With r2SCAN, we obtain for CsAuF$_{4}$ in #71 a Cs RMS displacement per axis at 0 K of 0.048 angstrom, an Au RMS displacement per axis at 0 K of 0.039 angstrom and a F RMS displacement per axis at 0 K of 0.077 angstrom.